DFT results

At the r2SCAN+U+rVV10 shifted to the HSE06 gap level, VK₂Cl₆ (Pnnm) shows a calculated onset–gap separation (E_onset − E_gap) of 0.38 eV, a direct absorption edge (α = 10 μm⁻¹) of 3.11 eV, a direct contribution to the absorption coefficient at 589 nm of 0.00 per μm and an ideal solar cell efficiency for a 0.5 μm thick absorber with direct absorption only of 7.0 %. At the r2SCAN shifted to the HSE06 gap level, RbLiZrS3 (P21/m) shows a calculated onset–gap separation (E_onset − E_gap) of 0.19 eV, a direct contribution to the absorption coefficient at 589 nm of 0.00 per μm and an ideal solar cell efficiency for a 0.5 μm thick absorber with direct absorption only of 10.1 %. At the r2SCAN shifted to the HSE06 gap level, Mg₂PSe (Cm) shows a calculated onset–gap separation (E_onset − E_gap) of 0.67 eV, a direct absorption edge (α = 10 μm⁻¹) of 3.64 eV, a direct contribution to the absorption coefficient at 589 nm of 0.26 per μm and an ideal solar cell efficiency for a 0.5 μm thick absorber with direct absorption only of 11.1 %. According to r2SCAN+rVV10 shifted to the HSE06 gap, NpSr₂Cs₂S₆ (C2/m) has a calculated onset–gap separation (E_onset − E_gap) of 0.15 eV, a direct absorption edge (α = 10 μm⁻¹) of 2.10 eV, a direct contribution to the absorption coefficient at 589 nm of 11 per μm and an ideal solar cell efficiency for a 0.5 μm thick absorber with direct absorption only of 22.9 %. At the r2SCAN shifted to the HSE06 gap level, Ru₃YBa₄O₁₂ (Cm) shows a calculated onset–gap separation (E_onset − E_gap) of 0.12 eV, a direct absorption edge (α = 10 μm⁻¹) of 1.81 eV and an ideal solar cell efficiency for a 0.5 μm thick absorber with direct absorption only of 26.6 %. According to r2SCAN+rVV10 shifted to the HSE06 gap, NaCu2TeCl8 (P-1) has a calculated onset–gap separation (E_onset − E_gap) of 0.06 eV, a direct absorption edge (α = 10 μm⁻¹) of 0.89 eV, a direct contribution to the absorption coefficient at 589 nm of 1.4 per μm and an ideal solar cell efficiency for a 0.5 μm thick absorber with direct absorption only of 21.2 %. At the r2SCAN+rVV10 shifted to the HSE06 gap level, PuRbGeS₃ (P2₁/m) shows a calculated onset–gap separation (E_onset − E_gap) of 0.19 eV, a direct contribution to the absorption coefficient at 589 nm of 4.7 per μm and an ideal solar cell efficiency for a 0.5 μm thick absorber with direct absorption only of 26.8 %. At the r2SCAN+rVV10 shifted to the HSE06 gap level, PdPS (palladium phosphide sulfide) (Pbcn) shows a calculated onset–gap separation (E_onset − E_gap) of 0.19 eV, a direct absorption edge (α = 10 μm⁻¹) of 2.39 eV, a direct contribution to the absorption coefficient at 589 nm of 3.8 per μm and an ideal solar cell efficiency for a 0.5 μm thick absorber with direct absorption only of 20.2 %. At the r2SCAN+rVV10 shifted to the HSE06 gap level, Pu₃K₂Cl₈ (C2/m) shows a calculated onset–gap separation (E_onset − E_gap) of 0.19 eV, a direct absorption edge (α = 10 μm⁻¹) of 0.55 eV, a direct contribution to the absorption coefficient at 589 nm of 5.7 per μm and an ideal solar cell efficiency for a 0.5 μm thick absorber with direct absorption only of 6.1 %. According to r2SCAN+U shifted to the HSE06 gap, Sn₂MnBa₃O₉ (P3̄m1) has a calculated onset–gap separation (E_onset − E_gap) of 0.55 eV, a direct absorption edge (α = 10 μm⁻¹) of 2.98 eV, a direct contribution to the absorption coefficient at 589 nm of 0.00 per μm and an ideal solar cell efficiency for a 0.5 μm thick absorber with direct absorption only of 8.5 %. At the r2SCAN+rVV10 shifted to the HSE06 gap level, TiGeSe₄ (Cmc2₁) shows a calculated onset–gap separation (E_onset − E_gap) of 0.38 eV, a direct absorption edge (α = 10 μm⁻¹) of 1.84 eV, a direct contribution to the absorption coefficient at 589 nm of 8.0 per μm and an ideal solar cell efficiency for a 0.5 μm thick absorber with direct absorption only of 21.8 %. According to r2SCAN+rVV10 shifted to the HSE06 gap, AuCu₂F₈ (C2/m) has a calculated onset–gap separation (E_onset − E_gap) of 0.10 eV, a direct absorption edge (α = 10 μm⁻¹) of 0.71 eV, a direct contribution to the absorption coefficient at 589 nm of 14 per μm and an ideal solar cell efficiency for a 0.5 μm thick absorber with direct absorption only of 17.3 %.